Within r2SCAN+SOC, tetragonal Nb2CuRu (No. 123) is found to have a cell volume V (Z = 1) of 62.43 Å³ and a volume per atom of 15.61 Å³.
Bi4Si3S12 (I-43d) was studied in r2SCAN+rVV10, where its cell volume V (Z = 4) equals 1867 Å³.
Within SevenNet-0 (machine-learned potential), Hf2Ga3 (Cmcm) is found to have a cell volume V (20 atoms) of 364.3 Å³.
Within PBEsol, Au2Na (Fd-3m) is found to have a cell volume V of 482.1 Å³, a number of formula units Z of 8 and a volume per atom of 20.09 Å³.
hexagonal Rh5W (No. 189) was studied in r2SCAN+SOC, where its cell volume V equals 83.75 Å³, its number of atoms in the cell equals 6 and its volume per atom equals 13.96 Å³.
cubic AuPt (No. 221) was studied in LDA, where its cell volume V (Z = 1) equals 31.29 Å³ and its volume per atom equals 15.65 Å³.
Within PET-OMat-S (machine-learned potential), trigonal InCaCsBr6 (No. 149) is found to have a cell volume V (9 atoms) of 382.8 Å³ and a volume per atom of 42.53 Å³.
Within PBEsol, tetragonal MnCu2SiSe4 (No. 121) is found to have a cell volume V of 336.1 Å³, a number of atoms in the cell of 16 and a volume per atom of 21.01 Å³.